1. Ag₂ZnSnS₄ (space group I4̄2m): r2SCAN energy above hull 20 meV/atom, cohesive energy 3.27 eV/atom, density 4.78 g/cm³, formation energy with spin-orbit coupling -0.476 eV/atom [expt.: Ag2ZnSnS4 (pirquitasite, I-4): density = 4.822 g/cm³ (calculated from X-ray cell, X-ray diffraction)]
2. C₁₀H₁₂Br₂CuN₄O₂ (space group P1̄): r2SCAN+rVV10 energy above hull 281 meV/atom, cohesive energy 4.60 eV/atom, density 2.29 g/cm³
3. Cs₃TlMn₂Br₈ (space group P3̄m1): r2SCAN+U+rVV10 energy above hull 79 meV/atom, density 4.09 g/cm³, formation energy with spin-orbit coupling -1.510 eV/atom
4. Cu₃Mg(OH)₆Cl₂ (space group P3̄m1): r2SCAN+U+rVV10 energy above hull 0.0 meV/atom, density 3.39 g/cm³
5. C8H7Br2NO (space group P21/c): r2SCAN+rVV10 energy above hull 274 meV/atom, cohesive energy 4.80 eV/atom, density 2.28 g/cm³
6. Ni₃PaO₆ (space group R3): r2SCAN+U energy above hull 118 meV/atom, density 7.60 g/cm³, formation energy with spin-orbit coupling -2.026 eV/atom
7. FrCoBr3 (space group P63/mmc): r2SCAN+U+rVV10 energy above hull 0.0 meV/atom, density 5.52 g/cm³, formation energy with spin-orbit coupling -1.252 eV/atom
8. TlEuI₃ (space group Cmcm): r2SCAN+rVV10 energy above hull 0.0 meV/atom, cohesive energy 3.23 eV/atom, density 5.95 g/cm³, formation energy with spin-orbit coupling -1.355 eV/atom
9. RbTlAu2S2 (space group Amm2): r2SCAN+rVV10 energy above hull 19 meV/atom, cohesive energy 3.39 eV/atom, density 7.51 g/cm³, formation energy with spin-orbit coupling -0.528 eV/atom
10. Cs₃TlCe₂Te₆ (space group C2/m): r2SCAN+rVV10 energy above hull 65 meV/atom, cohesive energy 3.66 eV/atom, density 5.48 g/cm³, formation energy with spin-orbit coupling -1.286 eV/atom
11. C₁₄H₁₃N₃O₆ (space group P2₁): r2SCAN+rVV10 energy above hull 377 meV/atom, cohesive energy 4.92 eV/atom, density 1.53 g/cm³
12. Bi6Ti3MoO18 (space group P1): r2SCAN energy above hull 5 meV/atom, cohesive energy 5.13 eV/atom, density 8.04 g/cm³, formation energy with spin-orbit coupling -2.006 eV/atom
13. ordered CdTe₀.₇₅S₀.₂₅ (space group Pmm2): r2SCAN+rVV10 energy above hull 21 meV/atom, cohesive energy 2.55 eV/atom, density 5.62 g/cm³, formation energy with spin-orbit coupling -0.557 eV/atom
14. Na₂Sb₂(C₂O₄)F₆ (space group C2/c): r2SCAN energy above hull 29 meV/atom, cohesive energy 4.55 eV/atom, density 3.68 g/cm³, formation energy with spin-orbit coupling -2.095 eV/atom
15. LiPaCS (space group R-3m): r2SCAN energy above hull 4 meV/atom, cohesive energy 5.85 eV/atom, density 6.95 g/cm³, formation energy with spin-orbit coupling -1.238 eV/atom
16. PbRuF5 (space group C2/c): r2SCAN energy above hull 64 meV/atom, cohesive energy 4.06 eV/atom, density 5.60 g/cm³, formation energy with spin-orbit coupling -2.077 eV/atom